Calculated properties

Task: estimate the r²SCAN result for the Ag2Al2TeS3(101) surface (space group C2).
Answer: adsorption energy of whole H2 in r2SCAN -0.08 eV